Simulation summary

Bi6ZrO12 (R-3) / Meep, on r2SCAN / wire-grid extinction ratio (ER) at λ = 365 nm 2.6 dB / pass-axis transmittance of the wire grid at 365 nm 92 %
Sr2Mn2O5 (Pbam), (010)-oriented surface, terminated by a half layer of O over O and Mn, from the bulk band edges / HSE06 / E_vac − E_CBM 3.12 eV
Mo2AlC (R3m), (11-20)-oriented surface, film thickness 6.0 Å / GGA-PBEsol / surface energy γ 2.80 J/m²
RhTaO4 (I41md), at 600 K / r²SCAN / lattice thermal conductivity (κl) along [100] 7.0 W/(m·K) / lattice thermal conductivity along the b axis 7.0 W/(m·K) / lattice thermal conductivity along the c axis 6.9 W/(m·K)
V2CuSn (P4/mmm) / r²SCAN / occupation n_3d per V atom 4.0 / centroid of the occupied V 3d PDOS (EF = 0) -1.78 eV / occupation n_3d per Cu atom 9.7 / centroid of the occupied Cu 3d PDOS (EF = 0) -3.51 eV / occupation n_5s per Sn atom 1.4 / centroid of the occupied Sn 5s PDOS (EF = 0) -8.66 eV
Ti5Ru10Sn2Si3 (C2/m) / HSE06 / calculated VBM–CBM gap 0.76 eV
CaZrSi2O7 (C2), O vacancy, site 2b at 0 0.23 0.5 / HSE06 (remark: further charges may be stable) / (2+/0) level relative to the valence band maximum 4.08 eV / (2+/0) level's depth below the conduction band minimum 2.51 eV
Ti4PbC3 (R-3m) / r²SCAN / total magnetic moment per atom 0.00 μB/atom
In4CN2O (I-42m) / GGA-PBEsol (remark: metallic, and in good metals electrons carry most of the heat; the lattice part leaves out scattering by electrons, so may be too high) / lowest Γ-point phonon frequency excluding acoustic modes (imaginary reported as negative) 106.0 cm-1 / orientation-averaged phonon thermal conductivity at 300 K 48.62 W/(m·K) / in-plane (⊥ c) lattice thermal conductivity at 300 K 49.48 W/(m·K) / κph ∥ c at 300 K 46.90 W/(m·K) / average lattice thermal conductivity of the isotopically pure crystal at 300 K 48.92 W/(m·K)
La6SbO12 (R-3), (10-11)-oriented surface, terminated by O over LaO / r²SCAN / out-of-plane displacement of outer oxygen atoms (positive away from the slab centre) 0.03 Å
PtCu6Ag (P4/mmm) / r²SCAN / average Bader volume per Pt atom 17.8 Å3 / average Bader volume per Cu atom 11.4 Å3 / average Bader volume per Ag atom 15.5 Å3
K2PdP2 (Cmcm) / r2SCAN+rVV10 / energy above hull (E_hull) 0.0 meV per atom / cohesion energy 3.30 eV per atom / ρ 3.19 g cm⁻³ [expt.: density = 3.142 g/cm³ (K2PdAs2 type, X-ray)]